Computed values

When K3InPu2O9 (space group P-3m1) is calculated with r2SCAN, the net spin magnetic moment including spin–orbit interaction is 1.86 μB per formula unit.